compound & symmetry & theory & result \\
\hline
elpasolite Rb₂KYF₆ & #225 & DFT-HSE06 & cell volume (40 atoms) 830.0 Å³ \\
cubic F5 H3 Sr4 & #215 & DFT-r2SCAN & unit cell volume 196.2 Å³; number of formula units Z 1 \\
Ga6Al5InAs3Sb9 & Cm & DFT-r2SCAN & unit-cell volume 1340 Å³; number of formula units Z 2 \\
tetragonal Cu2 P1 S2 Y1 & #139 & DFT-PBEsol & unit cell volume 238.4 Å³; number of atoms in the cell 12 \\